Simulation summary

At the DFT (PBEsol) level, RbGeSbBr6 (P312) (ε = +2% along [0001], all other strain components zero) shows a calculated minimum direct energy gap of 2.622 eV. According to DFT (r2SCAN), NbSc2NaO6 (R3) has a calculated minimum direct energy gap of 4.239 eV. According to rVV10, SnCaBr4 (C2/m) has a calculated minimum direct energy gap of 2.474 eV. According to hybrid DFT (HSE06), cubic double perovskite strontium aluminum tantalate (under uniaxial strain of -1.2% in the [001] direction) has a calculated minimum direct energy gap of 5.222 eV, an elastic strain energy of 1.406 meV/atom and a uniaxial tensile stress (negative in compression) of -3.254 GPa. At the hybrid DFT (HSE06) level, stannite-type SnHgCu2Te4 ((100)-plane biaxial strain: -1.5%) shows a calculated minimum direct energy gap of 0.333 eV. According to rVV10, C4H11NO2S (Pmn2_1) (shear strain of +3.38% between the [100] and [001] directions) has a calculated minimum direct energy gap of 5.904 eV. At the HSE06+D3(BJ) level, C10H6O6 (C2/c) (at 1.5 GPa) shows a calculated minimum direct energy gap of 3.345 eV and a reciprocal of the direction-averaged inverse hole effective mass of 2.543 m₀. According to hybrid DFT (HSE06), Ca4O3F2 (C2/m) has a calculated minimum direct energy gap of 5.646 eV. According to DFT (PBEsol), CsRb4Br5 (I4/mmm) has a calculated minimum direct energy gap of 4.198 eV. According to hybrid DFT (HSE06), NbLa2KO6 (C2/m) (biaxially strained by +2% in the (001) plane, cell otherwise fixed) has a calculated minimum direct energy gap of 5.320 eV, an elastic strain energy of 8.832 meV/atom and a direction-averaged in-plane stress σ_ip (positive for tension) of 4.212 GPa. According to HSE12, the (11-20) face of ZnCdBeTe3 (P3m1) (6.4 Å thick film) has a calculated minimum direct energy gap of 2.881 eV. According to HSEsol, Al3In5PSb7 (Pmm2) (lattice parameters set to Ga5Al3PSb7 values) has a calculated minimum direct energy gap of 0.901 eV. According to DFT (PBEsol), wurtzstannite HgCu2GeS4 (under 12 GPa pressure) has a calculated minimum direct energy gap of 0.508 eV. As measured, HgCu2GeS4 (high-temperature orthorhombic, Pmn21) at ambient pressure has a band gap of 1.6 eV. According to hybrid DFT (HSE06), Cd2Pb4SeTe5 (P3m1) has a calculated minimum direct energy gap of 1.106 eV. According to TPSSh, Cs2NaRhF6 (Fm-3m) has a calculated minimum direct energy gap of 3.557 eV. According to hybrid DFT (HSE06), BiAgCa2Te4 (P2/m) has a calculated minimum direct energy gap of 1.119 eV.